- Ba3VO5 [I4/mcm, #140]: r2SCAN+U compression modulus 77 GPa
- C28H32N2O4S4 [P-1]: r2SCAN+rVV10 E_above_hull 188 meV/atom, cohesive energy of the solid 4.76 eV atom⁻¹, mass density 1.51 g/cm³
- MgHgZnSe3 [P3m1, #156]: Hartree-Fock (remark: without LO-TO splitting) ω_max(Γ) 300 cm^-1
- SnSiTe3 [P-31m, #162], -1.5% biaxial strain parallel to (0001): optB88-vdW calculated VBM–CBM gap 0.00 eV
- CaTi4O8 [P-1, #2]: r2SCAN+U compression modulus 90 GPa
- NaCu3Ru4O12 [Im-3, #204]: r2SCAN+U real permittivity ε′ at 633 nm 7.0, absorptive part ε2 of the complex permittivity for 633 nm light 6.6
- La3Mg2Pt3In [Amm2, #38]: DFT-r2SCAN real permittivity ε′ at 633 nm -4.7, absorptive part ε2 of the complex permittivity for 633 nm light 19
- Sr2Al2GeO7 [P2_1, #4]: DFT-r2SCAN (remark: signs depend on the cell's orientation) e34 -0.01 C m⁻², e36 0.29 C m⁻²
- Sc4SiN3 [P63/mmc]: DFT-r2SCAN reflectivity for light of wavelength 450 nm 37 %, reflectivity for light of wavelength 550 nm 37 %, reflectivity for light of wavelength 633 nm 44 %, reflectivity for light of wavelength 650 nm 44 %
- La3Pd2Ge4 [C2/m, #12]: DFT-r2SCAN (remark: metallic, and in good metals electrons carry most of the heat) K/G 2.22, compressional wave velocity 4.33 km/s, transverse speed of sound 2.30 km/s, Debye sound velocity vD 2.57 km/s, Debye temperature θD 267 K, κL,min 0.61 W/m·K
- RbNiUS4 [P2_1/m, #11]: DFT-r2SCAN DOS at EF with SOC 0.26 per eV per atom
- Na3NbSe4 [P-43m]: r2SCAN+rVV10 minimum niobium–selenium bond distance d_min 2.41 Å, minimum sodium–selenium bond distance d_min 2.91 Å
- InGa2BSb3P [Cm, #8], with the lattice vectors of InGa2BAs3P: DFT-PBEsol (remark: without LO-TO splitting) ω_max(Γ) 705 cm^-1
- Ba2(HF2)(PF6)F2 [P-1]: DFT-r2SCAN average partial charge on barium by Bader partitioning 1.75 e, average partial charge on phosphorus by Bader partitioning 4.00 e, average partial charge on hydrogen by Bader partitioning 0.74 e, average partial charge on fluorine by Bader partitioning -0.82 e
- FrUZrTe5 [Pmma, #51]: r2SCAN+rVV10 spin polarisation of the current -43 %
- RuPtNi2Al2, (110) thin film, t ≈ 8 Å, outermost Al atoms replaced with Cu: DFT-PBEsol average DOS within approximately ±0.2 eV of the Fermi level 1.053 states/eV per atom, spin polarisation near the Fermi level -2.39 %, largest single-site spin moment (m_max) 0.256 μ_B
- palladium dioxide [R-3m, #166]: HSE06+BSE energy of the first bright exciton 3.021 eV, refractive index at λ = 589 nm from the Bethe–Salpeter equation 3.355
- FrCeSe2 [R-3m, #166]: r2SCAN+rVV10 E_above_hull 0.0 meV/atom, mass density 6.04 g/cm³, formation energy with SOC -1.981 eV atom⁻¹
- Hf3IrAu2Al3 [P-62m, #189]: DFT-r2SCAN elastic stiffness C11 245 GPa, elastic stiffness C12 106 GPa, elastic stiffness C13 128 GPa, elastic stiffness C33 248 GPa, elastic stiffness C44 105 GPa
- CrCoAl12 [Amm2, #38]: DFT-r2SCAN occupation n_3d per Cr atom 5.7, barycentre of the filled part of the Cr 3d band referenced to the Fermi energy -1.62 eV, occupation n_3d per Co atom 8.1, barycentre of the filled part of the Co 3d band referenced to the Fermi energy -2.26 eV, occupation n_3p per Al atom 2.1, barycentre of the filled part of the Al 3p band referenced to the Fermi energy -4.38 eV
- Ni3Pd13Te2 [C2/m, #12]: r2SCAN+DMFT at 600 K with a fixed double counting magnetic-ion contribution to the states at the poorer edge of the DMFT gap (0 if there is no gap or a wide band sets it) 0.00 %
- MnPb [P213]: HISS atomic volume 24.3 Å^3/atom
- Rb2VI4Cl2 [C2/m, #12]: r2SCAN+U+rVV10 Curie–Weiss temperature -2.4 K
- gadolinium indate [P6_3cm, #185]: DFT-r2SCAN spontaneous polarisation 7.9 μC cm⁻², upper bound on the polarization switching barrier 19.6 meV/atom, polar double-well depth (upper bound) 19.6 meV/atom, upper limit on the intrinsic ferroelectric switching field Esw 42.4 MV/cm, energy difference ΔE (non-polar reference minus polar structure) 19.6 meV/atom
- Zn3PbHg2S6 [P1, #1]: DFT-r2SCAN θD from elastic constants 188.2 K
- rhombohedral perovskite lanthanum aluminum oxide, fluorine replacing oxygen next to the aluminum vacancy: DFT-r2SCAN (remark: a level of F_O–v_Al may be missing) E_rel (lowest found at r = 4.14 Å, q = -2, zero at the nearest pair) 0.74 eV, E_rel (lowest found at r = 4.34 Å, q = -2, zero at the nearest pair) 0.77 eV, E_rel (lowest found at r = 4.35 Å, q = -2, zero at the nearest pair) 0.76 eV
- Al3BN4 [P-43m, #215], under an applied pressure of 3 GPa: DFT-r2SCAN min. optical phonon freq. at Γ (imag. as negative) 350.8 cm^-1, mean high-frequency relative permittivity 4.471, directionally averaged long-wavelength refractive index 2.115, optical anisotropy Δn (ne − no) 0.000
- ZnBeTe2 [Pmn2_1, #31], free carriers (electrons): r2SCAN + SOC thermoelectric power at room temperature and a carrier density of 1e+18 cm⁻³ -448 μV/K, thermoelectric power at room temperature and a carrier density of 1e+19 cm⁻³ -254 μV/K, thermoelectric power at room temperature and a carrier density of 1e+20 cm⁻³ -112 μV/K, thermoelectric power at room temperature and a carrier density of 1e+21 cm⁻³ -54 μV/K
- monoclinic Lu2SiO5 (20-1)/tetragonal CuGaS2 (110): r2SCAN+rVV10 with HSE06 band edges VBO (Lu2SiO5 relative to CuGaS2) -2.81 eV, CBO (Lu2SiO5 relative to CuGaS2) 1.52 eV
- Bi3InS6 [Cmc21]: r2SCAN+rVV10 rms atomic displacement of bismuth per Cartesian direction at 0 K 0.041 Å, rms atomic displacement of indium per Cartesian direction at 0 K 0.043 Å, rms atomic displacement of sulfur per Cartesian direction at 0 K 0.056 Å
- CoGaCrO4 [P4_122, #91]: r2SCAN+U net magnetization 0.00 μB per atom
- YSc [Pmma, #51]: DFT-r2SCAN occupation n_4d per Y atom 2.2, barycentre of the filled part of the Y 4d band referenced to the Fermi energy -1.07 eV, occupation n_3d per Sc atom 1.7, barycentre of the filled part of the Sc 3d band referenced to the Fermi energy -0.89 eV